DFT results

Formula & Space group & Functional & Total magnetic moment per formula unit [μB] \\
\hline
NiCd & Fd-3m, No. 227 & r²SCAN & 0.47 \\
LiGa2Al3O8 & P4332, No. 212 & r²SCAN & 0.00 \\
Bi9Te & Pmma, No. 51 & r²SCAN+rVV10 & 0.00 \\
EuCu4P3 & P4/mmm, No. 123 & r²SCAN & 6.70 \\